## ScIr2Ga (Fm-3m)
PET-MAD-S 1.6 (machine-learned potential) results
unit cell volume (16 atoms): 241.6 Å³
volume per atom: 15.10 Å³